{"compound": "Zr3Cu4Ge2", "space_group": "P-62m, No. 189", "method": "DFT-r2SCAN", "ρ(300 K) [micro-ohm cm]": 77.0}
{"compound": "Mg3Y3AuSi2", "space_group": "P-62m", "method": "DFT-PBEsol", "remark": "doubtful", "ρ(300 K) [micro-ohm cm]": 48.8}
{"compound": "SnNbS2", "space_group": "P6_3/mmc, No. 194", "method": "DFT-r2SCAN", "ρ(300 K) [micro-ohm cm]": 34.0}
{"compound": "Ba2Au", "space_group": "R-3m, No. 166", "method": "DFT-PBEsol", "ρ(300 K) [micro-ohm cm]": 44.1}
{"compound": "W3Nb", "space_group": "Ama2, No. 40", "method": "DFT-r2SCAN", "ρ(300 K) [micro-ohm cm]": 35.7}
{"compound": "TaNi6In", "space_group": "P-6m2", "method": "DFT-PBEsol", "ρ(300 K) [micro-ohm cm]": 34.1}
{"compound": "ZrAuAl", "space_group": "P6_3mc, No. 186", "method": "DFT-PBEsol", "ρ(300 K) [micro-ohm cm]": 41.8}
{"compound": "PrAuIn", "space_group": "P-62m, No. 189", "method": "DFT-r2SCAN", "ρ(300 K) [micro-ohm cm]": 49.0}
{"compound": "Ca3PtAl3Ge2", "space_group": "P-62m, No. 189", "method": "DFT-r2SCAN", "ρ(300 K) [micro-ohm cm]": 30.0}
{"compound": "Fe3Pt4Ag", "space_group": "P4/mmm", "method": "DFT-PBEsol", "ρ(300 K) [micro-ohm cm]": 5.1}
{"compound": "CaZn2Al2", "space_group": "I4/mmm, No. 139", "method": "DFT-r2SCAN", "ρ(300 K) [micro-ohm cm]": 8.6}
{"compound": "ScCuAl4", "space_group": "P4/mmm, No. 123", "method": "DFT-r2SCAN", "ρ(300 K) [micro-ohm cm]": 10.2}